Calculated properties

SnPbSi₂Te₆ (space group P312); r2SCAN+rVV10+SOC; cell volume: 326.3 Å³; number of atoms in the cell: 10
KTl₃Cr₂V₂Cl₁₀F₂ (space group P1); DFT-r2SCAN; unit cell volume: 486.2 Å³; number of formula units Z: 1; volume per atom: 24.31 Å³
Au2Ga2SeS3 (space group Cm); DFT-PBEsol; cell volume V: 380.6 Å³; number of formula units Z: 2
GaTi₂SiN₅ (space group P1̄); DFT-r2SCAN; volume of the unit cell (36 atoms): 379.1 Å³
Co3Al2Si3O12 (space group Ia-3d); PBE+U; unit cell volume: 1555 Å³; number of formula units Z: 8
MgSnH₆ (space group P312); r2SCAN+D3(BJ); unit cell volume (Z = 1): 81.39 Å³
Fe2Zn4GeSi (space group P-3m1); DFT-PBE; volume of the unit cell: 235.0 Å³; number of formula units Z: 2; volume per atom: 14.69 Å³
ordered Mg₀.₅Cd₀.₅S (space group P4/mmm); DFT-r2SCAN; unit cell volume: 76.58 Å³; number of atoms in the cell: 4; volume per atom: 19.14 Å³
InAl₅P₆ (space group C222); DFT-PBEsol; unit cell volume: 508.5 Å³; number of formula units Z: 2
Mn₃Pd₂PtNi₆ (space group C2/m); DFT-HSE06 (remark: doubtful: the cell isn't fully relaxed); unit-cell volume (24 atoms): 323.7 Å³
Li₃Pu₃VS₈ (space group R3̄m); DFT-r2SCAN; volume of the conventional unit cell (hexagonal axes): 962.6 Å³; number of atoms in the cell: 45
AlB2-type BaGa2 (space group P6/mmm); MACE-MPA-0 (machine-learned potential); unit-cell volume: 87.73 Å³; number of formula units Z: 1; volume per atom: 29.24 Å³